Computed values

compound, symmetry, theory, remark, CsNa2CuS2–RbNa2CuS2 mixing energy (I4/mmm endmembers as reference) [meV per atom]
CsCu2Na4RbS4, "Cmmm, orthorhombic", r2SCAN+D4, doubtful: it includes the strain energy of another functional's geometry, 0.812